Simulation summary

PdLaCa2Sr in P4/mmm, No. 123 / r2SCAN / energy above hull (E_hull): 40 meV atom⁻¹ / cohesion energy: 3.11 eV/atom / density of states at the Fermi energy: 0.57 per eV per atom / unenhanced Sommerfeld coefficient γ: 6.65 mJ/(mol K²) / crystal density: 3.53 g/cm^3
Ni8ScLa3 in R3m, No. 160 / r2SCAN / energy above hull (E_hull): 41 meV atom⁻¹ / cohesion energy: 4.71 eV/atom / density of states at the Fermi energy: 0.51 per eV per atom / unenhanced Sommerfeld coefficient γ: 14.3 mJ/(mol K²) / crystal density: 8.28 g/cm^3
SnLa3O in C2/m, No. 12 / r2SCAN+rVV10 / energy above hull (E_hull): 93 meV atom⁻¹ / cohesion energy: 5.43 eV/atom / density of states at the Fermi energy: 0.62 per eV per atom / unenhanced Sommerfeld coefficient γ: 7.35 mJ/(mol K²) / crystal density: 6.29 g/cm^3 / E_form (SOC): -1.633 eV/atom
AgCuMg2 in Fm-3m, No. 225 / r2SCAN / energy above hull (E_hull): 43 meV atom⁻¹ / cohesion energy: 2.66 eV/atom / density of states at the Fermi energy: 0.27 per eV per atom / unenhanced Sommerfeld coefficient γ: 2.60 mJ/(mol K²) / crystal density: 5.48 g/cm^3
Pt3FeO8 in P63mc, No. 186 / r2SCAN / energy above hull (E_hull): 94 meV atom⁻¹ / cohesion energy: 4.43 eV/atom / density of states at the Fermi energy: 0.18 per eV per atom / unenhanced Sommerfeld coefficient γ: 5.2 mJ/(mol K²) / crystal density: 9.09 g/cm^3 / E_form (SOC): -0.753 eV/atom
La2CoAgZn in P4/mmm / r2SCAN / energy above hull (E_hull): 106 meV atom⁻¹ / cohesion energy: 3.53 eV/atom / density of states at the Fermi energy: 0.55 per eV per atom / unenhanced Sommerfeld coefficient γ: 6.45 mJ/(mol K²) / crystal density: 6.77 g/cm^3
La3PTe2 in Immm / r2SCAN+rVV10 / energy above hull (E_hull): 23 meV atom⁻¹ / cohesion energy: 5.41 eV/atom / density of states at the Fermi energy: 0.48 per eV per atom / unenhanced Sommerfeld coefficient γ: 6.78 mJ/(mol K²) / crystal density: 6.16 g/cm^3 / E_form (SOC): -1.866 eV/atom
C10H8AgN2O10V4 in P-1, No. 2 / r2SCAN+rVV10 / energy above hull (E_hull): 188 meV atom⁻¹ / cohesion energy: 5.47 eV/atom / density of states at the Fermi energy: 0.06 per eV per atom / unenhanced Sommerfeld coefficient γ: 5.2 mJ/(mol K²) / crystal density: 2.73 g/cm^3
Ti5Pd4Pt in P4/mmm / r2SCAN / energy above hull (E_hull): 32 meV atom⁻¹ / cohesion energy: 5.19 eV/atom / density of states at the Fermi energy: 0.76 per eV per atom / unenhanced Sommerfeld coefficient γ: 17.8 mJ/(mol K²) / crystal density: 9.26 g/cm^3 / E_form (SOC): -0.633 eV/atom
pyrite-type NiP2 / r2SCAN / energy above hull (E_hull): 10 meV atom⁻¹ / cohesion energy: 4.23 eV/atom / density of states at the Fermi energy: 0.06 per eV per atom / unenhanced Sommerfeld coefficient γ: 0.42 mJ/(mol K²) / crystal density: 4.98 g/cm^3 [expt.: density = 4.7 g/cm³ (pyrite)]
Ti5Sc in C2/c, No. 15 / r2SCAN / energy above hull (E_hull): 67 meV atom⁻¹ / cohesion energy: 4.51 eV/atom / density of states at the Fermi energy: 0.78 per eV per atom / unenhanced Sommerfeld coefficient γ: 11.04 mJ/(mol K²) / crystal density: 4.36 g/cm^3
Zn4Cu3Y2 in Fmmm, No. 69 / r2SCAN / energy above hull (E_hull): 80 meV atom⁻¹ / cohesion energy: 3.14 eV/atom / density of states at the Fermi energy: 0.35 per eV per atom / unenhanced Sommerfeld coefficient γ: 7.47 mJ/(mol K²) / crystal density: 7.02 g/cm^3
ZnPt2LaSi in P4/nmm, No. 129 / r2SCAN / energy above hull (E_hull): 1 meV atom⁻¹ / cohesion energy: 5.34 eV/atom / density of states at the Fermi energy: 0.67 per eV per atom / unenhanced Sommerfeld coefficient γ: 7.90 mJ/(mol K²) / crystal density: 10.98 g/cm^3 / E_form (SOC): -1.037 eV/atom
NiZr2P in Amm2, No. 38 / r2SCAN / energy above hull (E_hull): 17 meV atom⁻¹ / cohesion energy: 5.92 eV/atom / density of states at the Fermi energy: 0.68 per eV per atom / unenhanced Sommerfeld coefficient γ: 6.44 mJ/(mol K²) / crystal density: 6.77 g/cm^3
Sn2Ni2Ca3 in Pbcm, No. 57 / r2SCAN / energy above hull (E_hull): 11 meV atom⁻¹ / cohesion energy: 3.69 eV/atom / density of states at the Fermi energy: 0.42 per eV per atom / unenhanced Sommerfeld coefficient γ: 6.86 mJ/(mol K²) / crystal density: 4.84 g/cm^3 / E_form (SOC): -0.533 eV/atom
Sr2Ce2Ge2O in I4/mmm / r2SCAN / energy above hull (E_hull): 0.0 meV atom⁻¹ / cohesion energy: 4.62 eV/atom / density of states at the Fermi energy: 0.55 per eV per atom / unenhanced Sommerfeld coefficient γ: 9.10 mJ/(mol K²) / crystal density: 5.31 g/cm^3
Fe4DyGe2 in P42/mnm, No. 136 / r2SCAN / energy above hull (E_hull): 67 meV atom⁻¹ / density of states at the Fermi energy: 0.50 per eV per atom / unenhanced Sommerfeld coefficient γ: 8.26 mJ/(mol K²) / crystal density: 8.33 g/cm^3 / total magnetic moment without the 4f contribution: 9.86 μB per formula unit
AuY8Se4S3 in R-3m, No. 166 / r2SCAN / energy above hull (E_hull): 14 meV atom⁻¹ / cohesion energy: 5.44 eV/atom / density of states at the Fermi energy: 0.55 per eV per atom / unenhanced Sommerfeld coefficient γ: 20.8 mJ/(mol K²) / crystal density: 5.89 g/cm^3 / E_form (SOC): -1.994 eV/atom
Au6Ba2Ge in P-3m1, No. 164 / r2SCAN / energy above hull (E_hull): 107 meV atom⁻¹ / cohesion energy: 3.67 eV/atom / density of states at the Fermi energy: 0.30 per eV per atom / unenhanced Sommerfeld coefficient γ: 6.30 mJ/(mol K²) / crystal density: 12.03 g/cm^3 / E_form (SOC): -0.486 eV/atom
SnCo2Sc in P63/mmc, No. 194 / r2SCAN / energy above hull (E_hull): 58 meV atom⁻¹ / cohesion energy: 4.49 eV/atom / density of states at the Fermi energy: 0.48 per eV per atom / unenhanced Sommerfeld coefficient γ: 4.48 mJ/(mol K²) / crystal density: 7.45 g/cm^3 / E_form (SOC): -0.306 eV/atom
Sn2Ni4La in I4/mcm, No. 140 / r2SCAN / energy above hull (E_hull): 8 meV atom⁻¹ / cohesion energy: 4.56 eV/atom / density of states at the Fermi energy: 0.56 per eV per atom / unenhanced Sommerfeld coefficient γ: 9.24 mJ/(mol K²) / crystal density: 8.66 g/cm^3 / E_form (SOC): -0.405 eV/atom
ScCaGe2 in Amm2, No. 38 / r2SCAN / energy above hull (E_hull): 104 meV atom⁻¹ / cohesion energy: 4.19 eV/atom / density of states at the Fermi energy: 0.57 per eV per atom / unenhanced Sommerfeld coefficient γ: 5.36 mJ/(mol K²) / crystal density: 4.43 g/cm^3
η-carbide Al2NiTi3C / r2SCAN / energy above hull (E_hull): 0.0 meV atom⁻¹ / cohesion energy: 5.53 eV/atom / density of states at the Fermi energy: 0.81 per eV per atom / unenhanced Sommerfeld coefficient γ: 13.37 mJ/(mol K²) / crystal density: 4.80 g/cm^3
ZrHfAs in Pnma, No. 62 / r2SCAN / energy above hull (E_hull): 16 meV atom⁻¹ / cohesion energy: 5.95 eV/atom / density of states at the Fermi energy: 0.68 per eV per atom / unenhanced Sommerfeld coefficient γ: 4.80 mJ/(mol K²) / crystal density: 9.76 g/cm^3 / E_form (SOC): -0.973 eV/atom